compound & space group & system & functional & result \\
\hline
hexagonal Ba2Zn6Ga3 & P-62m, #189 & - & r2SCAN & interband ε2 at 0.5 eV 86; interband ε2 at 0.75 eV 59; interband ε2 at 1 eV 38; interband ε2 at 1.25 eV 28; interband ε2 at 1.5 eV 15; interband ε2 at 2 eV 22 \\
Na4Pt2O & I4/mmm & (101) surface & r2SCAN & γ_surf 0.53 J/m2 \\